Calculated properties

Compound  Space group  System  Theory  Remark  Result
BaRh2Si9  #15  V_Rh, 4e site at (0, 0.57, 0.25), most favorable growth conditions for the defect  r2SCAN with HSE06 band edges  further charges may be stable  formation energy (charge +1, Fermi level at VBM) 3.12 eV; formation energy (charge 0, Fermi level at VBM) 2.97 eV; formation energy (charge -1, Fermi level at VBM) 3.31 eV
Rb(H2SO4)(HSO4)  P21/c  -  r²SCAN  -  E_form -1.44 eV/atom
KInCl3  R3  +1% biaxial strain in the (0001) plane  r²SCAN  -  cell length a 7.648 Å; unit cell dimension c 18.81 Å; density ρ 2.721 g/cc; average nearest-neighbor distance ⟨dNN⟩ 2.713 Å; shortest bond length from Cl to its first coordination sphere 2.526 Å; largest Cl–ligand distance in the first coordination shell 2.566 Å
Ag2BeSiTe4  #82  (101) surface plane  r²SCAN  -  surface energy per unit area 0.32 J/m2
Ag2NiGeS4  P1  -  r²SCAN  -  EFG tensor eigenvalue Vzz for Ni 6.20 ×10²¹ V/m²; asymmetry parameter of the electric field gradient at Ni 0.65; magnitude of the Ni quadrupole coupling constant 24.3 MHz; highest NQR transition frequency for Ni 13.0 MHz; EFG tensor eigenvalue Vzz for Ge 0.70 ×10²¹ V/m²; asymmetry parameter of the electric field gradient at Ge 0.80
V2TaWGe8  #2  -  PBEsol  -  E_form -0.19 eV/atom
NaV(SO4)2  #12  -  r2SCAN+U  -  E(VB) − E(VB−1) in the spin channel of the valence-band maximum 0.39 eV
Mg5Ti13O30  #8  -  r2SCAN+U  -  E_hull 0.0 meV/atom; density ρ 3.69 g/cc
ordered CdSn0.5Si0.5P2  #82  600 K  r²SCAN  -  lattice contribution to the thermal conductivity 5.2 W m-1 K-1; isotopically pure κph 5.3 W m-1 K-1; phonon thermal conductivity for a grain size of 100 nm 2.2 W m-1 K-1; lattice thermal diffusivity 3.0 mm²/s; CV/V 1.72 MJ/(m³ K); heat-capacity-weighted relative anharmonic linewidth (% of phonon frequency) 2.3
HoErO2Se  #11  -  r²SCAN  -  average partial charge on holmium by Bader partitioning 2.11 e; average partial charge on erbium by Bader partitioning 2.11 e; average partial charge on oxygen by Bader partitioning -1.40 e; average partial charge on selenium by Bader partitioning -1.41 e
C12H6KN4O2S  P21/m  -  r2SCAN+rVV10 and HSE06  has imaginary modes  ε∞ 3.11; ionic dielectric constant 0.96; index of refraction 1.76; n_max − n_min 0.397; below-gap reflectance 0.076; electronic polarisability 28.0 Å³ per formula unit
Co3Cr(PO4)4  #6  -  r2SCAN+U  -  average QTAIM atomic volume of Co 7.9 Å³; average QTAIM atomic volume of Cr 8.0 Å³; average QTAIM atomic volume of P 2.7 Å³; average QTAIM atomic volume of O 13.9 Å³
wittichenite BiCu3S3  -  V_Bi  HSE06  -  (2-/3-) CTL above the VBM 0.81 eV; (2-/3-) CTL below the CBM 0.90 eV
Co4ZnGe2  #166  -  r²SCAN  -  EFG tensor eigenvalue Vzz for Zn 0.24 ×10²¹ V/m²; asymmetry parameter of the electric field gradient at Zn 0.94; magnitude of the Zn quadrupole coupling constant 0.721 MHz; highest NQR transition frequency for Zn 0.193 MHz; EFG tensor eigenvalue Vzz for Ge 1.32 ×10²¹ V/m²; asymmetry parameter of the electric field gradient at Ge 0.37
Sc2CoZn  #63  -  r²SCAN  -  electronic density of states at the Fermi level N(EF) 0.49 per eV per atom
ZnSe(110) contacted by HfSi2  -  -  r²SCAN  -  interfacial energy per unit area (γ_int) 0.52 J/m2
WPt6Cu  P4/mmm  -  r²SCAN  -  PDOS(EF) of tungsten 5d orbitals per eV per atom of W 0.39; PDOS(EF) of platinum 5d orbitals per eV per atom of Pt 0.58; PDOS(EF) of copper 3d orbitals per eV per atom of Cu 0.16
hexagonal La2O2S  P-3m1  -  r²SCAN  -  wavenumber ν̃ of the most intense IR line 290 cm^-1; maximum IR mode intensity 1975 km/mol; IR intensity summed over all modes 4183 km/mol; highest LO frequency of the IR-active modes 521 cm^-1
Mg2LaTaO6  #148  -  LDA  doubtful  conduction-band effective mass 1.01 m_0
NiZn7  #225  ε_biax = -3.6% in the (111) plane  r²SCAN  -  volume 12.8 Å³/atom
TlInS  #11  -  r2SCAN+rVV10  -  PDOS(EF) of thallium 6s orbitals per eV per atom of Tl 0.002; PDOS(EF) of thallium 6p orbitals per eV per atom of Tl 0.013; PDOS(EF) of indium 5s orbitals per eV per atom of In 0.005; PDOS(EF) of indium 5p orbitals per eV per atom of In 0.010; PDOS(EF) of sulfur 3p orbitals per eV per atom of S 0.003
TlTaPS5  #12  -  r2SCAN+rVV10  -  EFG tensor eigenvalue Vzz for P -2.43 ×10²¹ V/m²; asymmetry parameter of the electric field gradient at P 0.08
SrNi2IrGa4  #166  -  r²SCAN  -  average QTAIM atomic volume of Sr 20.6 Å³; average QTAIM atomic volume of Ni 14.7 Å³; average QTAIM atomic volume of Ir 18.4 Å³; average QTAIM atomic volume of Ga 17.4 Å³
Li4Ni3Ti3Sn2O16  #1  -  r2SCAN+U  -  volume 10.3 Å³/atom
Ba3V2O8  R-3m  -  r2SCAN+U  -  E_form -3.08 eV/atom
Nb2Mo2C3  #12  Sc_Nb, site fraction 1/8  r2SCAN+SOC  -  near-Fermi-level density of states (DOS, window half-width ≈ 0.4 eV) 0.380 states/eV per atom
Sc3NiPt2In3  #189  -  PBEsol + spin-orbit coupling  -  ρ (I ∥ a) at 300 K 76 μΩ·cm; c-axis resistivity at 300 K 26 μΩ·cm
Ba6PdS5  C2/m  -  r2SCAN+rVV10  -  Pugh ratio (K/G) 1.77; compressional wave velocity 4.09 km/s; transverse sound velocity 2.32 km/s; mean sound speed 2.58 km/s; Debye temperature (ΘD) 240 K; theoretical minimum κL 0.47 W m-1 K-1
a-In11Sn7Te30Se52  -  -  r2SCAN+rVV10  a learned potential made the glass  harmonic lattice specific heat CV at 100 K 0.194 kJ/(kg K); harmonic lattice specific heat CV at 150 K 0.220 kJ/(kg K); harmonic lattice specific heat CV at 200 K 0.232 kJ/(kg K); harmonic lattice specific heat CV at 250 K 0.237 kJ/(kg K); harmonic lattice specific heat CV at 300 K 0.241 kJ/(kg K); harmonic lattice specific heat CV at 400 K 0.244 kJ/(kg K)
LaNiRhSb2  #129  -  HSE06  -  computed energy gap 0.00 eV
Y2Pd2In  Cmmm  -  r²SCAN  -  electronic density of states at the Fermi level N(EF) 0.46 per eV per atom
Cs2LiRhF6  P-3m1  -1% uniaxial strain along [11-20]  DD-r2SCANH  -  computed minimum direct band gap 7.814 eV